First-principles data

With r2SCAN+rVV10, we obtain for FrAs₂S₄ (space group P1̄, triclinic) an exfoliation energy without layer relaxation of 58.4 meV Å⁻², an interlayer distance in the bulk crystal of 9.44 Å and a closest atomic contact between neighboring layers of 2.73 Å.